r²SCAN+rVV10 run on HgCs2O2 (I4/mmm) finished: total magnetic moment = 0.00 μB/formula unit
r²SCAN+U run on Ta2FeMg2O8 (C2/c) (remark: the magnetic order is undecided) finished: magnetic moment per formula unit = 4.00 μB
DFT-r2SCAN run on calcite-type chromium borate finished: net moment per formula unit = 0.00 μB
r²SCAN+rVV10 run on Sn3GaF9 (R-3) finished: magnetic moment = 0.00 μB per formula unit
r²SCAN+D4 run on NiAs-type nickel(II) sulfide (remark: in its own antiferromagnetic order) finished: magnetic moment = 0.00 μB per formula unit
DFT-r2SCAN run on V3Mo6Cr2 (C2/m) finished: net moment per formula unit = 0.00 μB
DFT-r2SCAN run on PbScRb (P4/nmm) finished: net moment = 0.00 μB/formula unit
DFT-r2SCAN run on Nb2FeBa3O9 (P-3m1) (remark: the magnetic order is undecided) finished: net magnetic moment = 4.00 μB per formula unit
DFT-r2SCAN run on Os3Te2Se6 (R-3) (remark: the magnetic order is undecided) finished: magnetic moment per formula unit = 0.00 μB
DFT-r2SCAN run on CoTaSi2 (P1) (remark: the magnetic order is undecided) finished: net moment per formula unit = 0.01 μB
r²SCAN+U run on USnCl6 (P-31c) finished: net magnetic moment per formula unit = 2.0 μB
r²SCAN+U run on Bi7Cu16O32P (C2) finished: net magnetic moment per formula unit = 0.00 μB